L12 TiPt3 [No. 221], isolated Hf solute atom / r2SCAN meta-GGA (remark: it replaces Ti) / heat of solution at saturation: 0.13 eV / change of volume: 4.3 Å³ per solute atom
Be3Zn3S5Se [P3m1], +1% biaxial strain in the (0001) plane / DFT (PBEsol) / lowest optical phonon at the zone centre (negative if imaginary): 46.26 cm⁻¹ / mean electronic relative permittivity: 5.881 / long-wavelength refractive index (mean over directions): 2.425 / birefringence (extraordinary less ordinary index): 0.021
Cu2GaAlTe4 [No. 82] / r²SCAN and r²SCAN+rVV10 / electronic permittivity: 9.99 / ionic permittivity: 1.64 / refractive index: 3.16 / birefringence: 0.000 / reflectance below the gap: 0.270 / electronic polarisability: 38.6 Å³ per formula unit
HgUBr3 [No. 148] / r²SCAN+rVV10 / formation energy: -1.27 eV per atom